When double perovskite Ba2ScTaO6 (Fm-3m) is calculated with DFT (r2SCAN), the cell volume V (Z = 4) is 558.8 Å³ and the volume per atom is 13.97 Å³.

When hexagonal krypton (Kr) (No. 194) is calculated with rVV10, the unit cell volume (2 atoms) is 83.96 Å³ and the volume per atom is 41.98 Å³.

When orthorhombic TlScO2 (No. 31) is calculated with DFT (r2SCAN), the conventional cell volume (8 atoms) is 132.2 Å³.

We ran r2SCAN+D3(BJ) on monoclinic K4H2ClBr (No. 10) and found that its unit cell volume (8 atoms) is 221.1 Å³.

We ran DFT-PBEsol on Mg4GeS2O3 (Cm) and found that its conventional cell volume (20 atoms) is 296.3 Å³.

We ran DFT (LDA) on orthorhombic Li2AgAuZrS4 (No. 23) and found that its unit cell volume is 369.8 Å³ and its number of atoms in the cell is 18.

We ran DFT (r2SCAN) on monoclinic Sr2ScRuO6 (No. 12) and found that its volume of the conventional unit cell is 253.0 Å³, its number of atoms in the cell is 20 and its volume per atom is 12.65 Å³.

We ran PET-OMat-S (machine-learned potential) on orthorhombic MnRh6Cd3In2 (No. 65) and found that its cell volume (Z = 2) is 393.3 Å³.

When monoclinic K3NdV2O8 (No. 11) is calculated with DFT (r2SCAN), the cell volume V (Z = 2) is 442.4 Å³.

When hexagonal CsTaTe3 (No. 194) is calculated with DFT (r2SCAN), the cell volume (Z = 2) is 374.0 Å³ and the volume per atom is 37.40 Å³.

We ran vdW-DF-cx on cubic MoRu (No. 221) and found that its conventional cell volume (Z = 1) is 29.56 Å³.

We ran LDA+U on trigonal GeTiO4 (No. 149) and found that its cell volume (Z = 2) is 233.1 Å³.

We ran hybrid DFT (HSE06) on Sc2C3N6 (R32) and found that its unit cell volume (hexagonal axes) is 451.1 Å³ and its number of formula units Z is 3.

When orthorhombic Ni2Te (No. 63) is calculated with rVV10, the cell volume V (12 atoms) is 218.1 Å³ and the volume per atom is 18.18 Å³.

We ran DFT-PBE on L10 NiCu (No. 123) and found that its conventional cell volume is 22.62 Å³ and its number of formula units Z is 1.

When quartz (silicon dioxide) (No. 154) is calculated with PET-OMAD-S (machine-learned potential), the unit cell volume is 116.0 Å³, the number of formula units Z is 3 and the volume per atom is 12.89 Å³.

We ran DFT (r2SCAN) on SrCd4 (I4/mmm) and found that its volume of the unit cell (Z = 2) is 266.7 Å³ and its volume per atom is 26.67 Å³.

We ran r2SCAN+rVV10 on zinc-blende aluminium arsenide (No. 216) and found that its volume of the unit cell (Z = 4) is 181.8 Å³.

When trigonal KNaTeO3 (No. 143) is calculated with MACE-MPA-0 (machine-learned potential), the unit cell volume is 221.2 Å³ and the number of formula units Z is 2.

We ran PET-OMat-S (machine-learned potential) on Nb5Cd2 (I4/mmm) and found that its volume of the conventional unit cell is 272.2 Å³ and its number of formula units Z is 2.

When orthorhombic NbV2Mn3Al6 (No. 44) is calculated with SCAN+rVV10, the unit cell volume is 313.0 Å³ and the number of atoms in the cell is 24.

We ran DFT (LDA) on monoclinic Zn2SiGeP4 (No. 7) and found that its conventional cell volume is 299.9 Å³, its number of formula units Z is 2 and its volume per atom is 18.74 Å³.

We ran r2SCAN+D3(BJ) on trigonal Ga5Al3Se5S3 (No. 156) and found that its unit cell volume is 374.7 Å³, its number of formula units Z is 1 and its volume per atom is 23.42 Å³.

We ran DFT (r2SCAN) on trigonal Na2Ga3N3 (No. 156) and found that its volume of the unit cell is 248.3 Å³ and its number of formula units Z is 2.

When monoclinic BiSc2Se3I3 (No. 11) is calculated with r2SCAN+rVV10, the volume of the unit cell is 590.2 Å³ and the number of formula units Z is 2.

When Sb2Si3S6 (P-1) is calculated with r2SCAN+rVV10, the unit cell volume (Z = 4) is 1117 Å³ and the volume per atom is 25.39 Å³.

When rhombohedral SrNiZn2 (No. 160) is calculated with DFT (r2SCAN), the unit cell volume (hexagonal axes) is 250.2 Å³ and the number of atoms in the cell is 12.

When orthorhombic GeSi5 (No. 55) is calculated with r2SCAN+rVV10, the conventional cell volume (Z = 4) is 502.6 Å³.

We ran DFT-PBE on tetragonal CdMnTe2 (No. 122) and found that its unit cell volume is 536.8 Å³, its number of atoms in the cell is 16 and its volume per atom is 33.55 Å³.

When tetragonal SrFeRhP2 (No. 119) is calculated with DFT (r2SCAN), the unit cell volume (10 atoms) is 175.5 Å³.

When orthorhombic silicon ditelluride (SiTe2) (No. 72) is calculated with rVV10, the unit cell volume is 414.9 Å³ and the number of atoms in the cell is 12.

When Rb2MgHgF6 (Fm-3m) is calculated with DFT (LDA), the cell volume is 593.3 Å³, the number of atoms in the cell is 40 and the volume per atom is 14.83 Å³.